Calculations on CuGaGeS4 (I-4) with HSE06 yield a volume of 20.5 Å³/atom.